Computed values

BaSrAg2Te2F2 (P4mm)
functional: DFT-LDA
unit-cell volume: 176.0 Å³
number of formula units Z: 1
volume per atom: 22.00 Å³

La2ZnAl3 (R-3m)
functional: DFT-LDA
unit-cell volume (hexagonal axes): 375.3 Å³
number of atoms in the cell: 18

ZrTi3S8 (R-3m)
functional: r2SCAN+D3(BJ)
unit-cell volume (hexagonal axes): 743.2 Å³
number of formula units Z: 3
volume per atom: 20.64 Å³

LiF (Fm-3m)
functional: optB88-vdW
unit-cell volume (8 atoms): 65.65 Å³

SnGeSe2 (P2_1/m)
functional: rVV10
unit-cell volume: 216.6 Å³
number of formula units Z: 2

GaBAsSb (Pmm2)
functional: OFR2
unit-cell volume (4 atoms): 81.47 Å³

CaPtGa3 (Cmcm)
functional: r2SCAN meta-GGA
unit-cell volume (Z = 4): 380.8 Å³

YZnGa5 (P4/mmm)
functional: HISS
unit-cell volume: 132.4 Å³
number of atoms in the cell: 7
volume per atom: 18.92 Å³

Cs2FCl (R-3m)
functional: SevenNet-0 (machine-learned potential)
unit-cell volume (hexagonal axes, 12 atoms): 426.6 Å³

LuAlCO (P6_3mc)
functional: SCAN
unit-cell volume (Z = 2): 101.0 Å³

GaAlP2 (R3m)
functional: PET-OMat-S (machine-learned potential)
unit-cell volume (hexagonal axes): 250.5 Å³
number of atoms in the cell: 12
volume per atom: 20.87 Å³

Hf6Ge (C2/m)
functional: r2SCAN meta-GGA
unit-cell volume (Z = 20): 2936 Å³

Ge2ZrTiO6 (Fm-3m)
functional: LAK
unit-cell volume (40 atoms): 520.9 Å³

YAg2Zn2 (I4/mmm)
functional: DFT-LDA
unit-cell volume (10 atoms): 178.8 Å³
volume per atom: 17.88 Å³

AlGa7PAs7 (Cm)
functional: GGA-PBE
unit-cell volume: 746.6 Å³
number of atoms in the cell: 32
volume per atom: 23.33 Å³

Ca6CuPdGa6Sn4 (P-62m)
functional: r2SCAN meta-GGA
unit-cell volume: 408.9 Å³
number of formula units Z: 1

Sn2Si3 (R3m)
functional: HSE06 hybrid DFT
unit-cell volume (hexagonal axes): 768.2 Å³
number of formula units Z: 6
volume per atom: 25.61 Å³

Y2S3 (C2/m)
functional: r2SCAN meta-GGA
unit-cell volume (Z = 4): 518.4 Å³
volume per atom: 25.92 Å³

MgNiSn2 (Cmcm)
functional: r2SCAN meta-GGA
unit-cell volume (Z = 4): 315.5 Å³
volume per atom: 19.72 Å³

ordered Zr0.5Ti0.5 (Pmc2_1)
functional: r2SCAN meta-GGA
unit-cell volume (12 atoms): 244.6 Å³
volume per atom: 20.38 Å³

Ge3S5Se (Cm)
functional: rVV10
unit-cell volume: 378.1 Å³
number of formula units Z: 2

CuAg3O2 (C2/m)
functional: r2SCAN meta-GGA
unit-cell volume: 177.0 Å³
number of formula units Z: 2
volume per atom: 14.75 Å³

LaY3Ag4O4 (I4mm)
functional: r2SCAN meta-GGA
unit-cell volume: 458.0 Å³
number of atoms in the cell: 24

BaCa3Au (Pm-3m)
functional: r2SCAN meta-GGA
unit-cell volume (5 atoms): 205.3 Å³

Heusler Ru2MnGa (Fm-3m)
functional: GGA-PBEsol
unit-cell volume: 206.9 Å³
number of atoms in the cell: 16

AlSH (P1)
functional: rVV10
unit-cell volume (Z = 2): 114.0 Å³
volume per atom: 19.00 Å³

Ru3Pt (Pm-3m)
functional: r2SCAN meta-GGA
unit-cell volume: 55.87 Å³
number of formula units Z: 1

BaGe2O5 (P-1)
functional: r2SCAN meta-GGA
unit-cell volume (Z = 2): 199.0 Å³

Be3Sc2Th3O12 (Ia-3d)
functional: r2SCAN meta-GGA
unit-cell volume: 1869 Å³
number of formula units Z: 8

YSeCl (Pmmn)
functional: r2SCAN+D3(BJ)
unit-cell volume: 171.2 Å³
number of atoms in the cell: 6

hexagonal perovskite Ba3MgRu2O9
functional: r2SCAN meta-GGA
unit-cell volume (30 atoms): 408.9 Å³
volume per atom: 13.63 Å³

Sc2HfN (P6_3/mmc)
functional: r2SCAN meta-GGA
unit-cell volume: 277.0 Å³
number of formula units Z: 4